Computed values

| formula | symmetry | functional | centre of the most intense infrared absorption band [cm-1] | integrated intensity of the strongest infrared absorption band [km/mol] | total IR intensity [km/mol] | highest longitudinal-optic (LO) polar mode frequency [cm-1] |
|---|---|---|---|---|---|---|
| K3LiIrO4 | C2/c | r²SCAN and HSE06 | 553 | 1808 | 3914 | 708 |
| CsF2H4N | Pnma | r2SCAN meta-GGA | 2871 | 1909 | 7002 | 3269 |